crystal, space group, theory, Reuss bulk modulus at 300 K by a learned potential [GPa]
Ca4Ga6O13, I-43m, "a learned potential, Reuss's bound at 300 K, on a structure that the potential relaxed and DFT didn't", 96.1
Cu3 S4 Si1, I-42m, "a learned potential, Reuss's bound at 300 K, on a structure that the potential relaxed and DFT didn't", 85.9